DFT results

compound	system	functional	binding energy (BE) of one additional Mg atom [eV]	insertion voltage for a single Mg atom [V]	change in cell volume induced by one extra magnesium atom [Å^3]	ΔM_tot of the cell on adding one Mg atom [μB]
H-type lanthanum disilicate	magnesium in an interstitial position	r2SCAN	-3.34	-1.67	8.5	2